Formula	Space group	System	Method	D(E) averaged from about 0.2 eV below to about 0.2 eV above EF [states/eV per atom]
InAl2PBi2	P3m1, trigonal	constrained to the InAl2PSb2 lattice	r2SCAN	0.078